* NbZrVS6 in P3m1: DFT-LDA (remark: another spin order may be lower) magnetic moment 1.00 μB per formula unit
* orthorhombic calcium rhodium silicide (Ca2Rh3Si5) in Ibam: r2SCAN meta-GGA magnetic moment 0.00 μB per formula unit
* hexagonal intermetallic NaSr4 in P6_3/mmc: r2SCAN meta-GGA magnetic moment 0.00 μB per formula unit
* rhombohedral intermetallic Fe4Ni in R-3m: r2SCAN-L magnetic moment 11.36 μB per formula unit
* Rb2Pb(OH)6 in R-3: r2SCAN+rVV10 magnetic moment 0.00 μB per formula unit
* rhombohedral Lu4GeC2 in R-3m: r2SCAN+D4 (remark: the magnetic order is undecided) magnetic moment 0.44 μB per formula unit
* orthorhombic intermetallic Mn3Fe2NiAl6 in Cmmm: DFT-LDA (remark: another spin order may be lower) magnetic moment 5.79 μB per formula unit
* tetragonal intermetallic Fe5Pt4 in I4/mmm: r2SCAN meta-GGA magnetic moment 16.93 μB per formula unit
* tetragonal rubidium niobium selenide (Rb3NbSe4) in P-42_1c: GGA-PBE magnetic moment 0.00 μB per formula unit
* tetragonal intermetallic CoZn3 in I4/mmm: r2SCAN+rVV10 magnetic moment 1.0 μB per formula unit
* cubic lanthanum titanium manganese oxide (La2TiMnO6) in Fm-3m: WC (remark: other calculations of this phase find no net moment) magnetic moment 1.01 μB per formula unit
* orthorhombic copper manganese tin selenide (Cu2MnSnSe4) in Pmm2: GGA-PBEsol (remark: another spin order may be lower) magnetic moment 4.39 μB per formula unit
* orthorhombic gadolinium copper oxide (GdCu3O3) in P222_1: r2SCAN meta-GGA magnetic moment 0.00 μB per formula unit
* monoclinic tantalum vanadium telluride (TaVTe3) in C2/m: r2SCAN+rVV10 magnetic moment 0.00 μB per formula unit
* monoclinic barium iridium boride (BaIr5B3) in C2/c: r2SCAN meta-GGA magnetic moment 0.00 μB per formula unit
* orthorhombic silver zinc gallium telluride (AgZnGaTe3) in C222_1: r2SCAN meta-GGA magnetic moment 0.00 μB per formula unit
* tetragonal intermetallic Li2SrAg2 in I4/mmm: r2SCAN meta-GGA magnetic moment 0.00 μB per formula unit
* double perovskite Ba2MnMoO6 in Fm-3m: WC (remark: other calculations of this phase find no net moment) magnetic moment 4.86 μB per formula unit
* Sr2HgF8 in Immm: r2SCAN meta-GGA magnetic moment 0.00 μB per formula unit
* BeSnF4 in P21/m: rev-vdW-DF2 magnetic moment 0.00 μB per formula unit
* MgFeAlO4 in Imma: optB88-vdW (remark: not the ground state) magnetic moment 5.00 μB per formula unit
* orthorhombic uranium digermanide (UGe2) in Cmmm: GGA-PBEsol (remark: other calculations of this phase find no net moment) magnetic moment 1.60 μB per formula unit
* Ni2Pd3H in I4/mmm: r2SCAN meta-GGA magnetic moment 2.35 μB per formula unit
* VNbO4 in Cmmm: GGA-PBEsol (remark: other calculations of this phase find no net moment) magnetic moment 1.78 μB per formula unit